trigonal TiReSSe3 (P3m1) by DFT-PBEsol -> net magnetic moment 0.1 μB per atom
dysprosium gallium garnet (Dy3Ga5O12) by DFT (r2SCAN) (remark: 4f moments left out) -> net magnetic moment 0.0 μB per atom
tetragonal InGe2Sb (I-42d) by DFT-PBEsol -> net magnetic moment 0.0 μB per atom
triclinic OsSe6 (P-1) by r2SCAN+rVV10 -> net magnetic moment 0.0 μB per atom
PtAu2O5 (P21/m) by DFT (r2SCAN) -> net magnetic moment 0.0 μB per atom
NaCrSi2O6 (C2/c) by RPBE -> net magnetic moment 0.3 μB per atom
CaCeCu2Ge2 (P-3m1) by DFT (r2SCAN) -> net magnetic moment 0.0 μB per atom
tetragonal Ru6CoNi3 (P4mm), -3.6% isotropic strain within the (001) plane by SOGGA -> net magnetic moment 0.1 μB per atom
monoclinic YBi2SbTe6 (P2/m) by r2SCAN+rVV10 -> net magnetic moment 0.0 μB per atom
trigonal NaBaVF6 (P312) by DFT (LDA) -> net magnetic moment 0.2 μB per atom
rhombohedral Ni2ScSbO6 (R3) by DFT (r2SCAN) -> net magnetic moment 0.0 μB per atom
VSb2Se7 (C2/m) by r2SCAN+rVV10 (remark: the magnetic order is undecided) -> net magnetic moment 0.2 μB per atom